crystal & symmetry & theory & volume of the unit cell [Å³] & number of atoms in the cell & volume per atom [Å³] \\
\hline
Mg$_2$Cu$_3$Zn$_3$ & No. 38 & r2SCAN meta-GGA & 228.4 & 16 & 14.28 \\